Calculated properties

At the PBEsol level, Al2 Cu1 Ga1 La1 [I4mm] (-1.5% biaxial strain parallel to (001)) shows a lowest ω_opt(Γ) (< 0 if imaginary) of 112.2 cm^-1.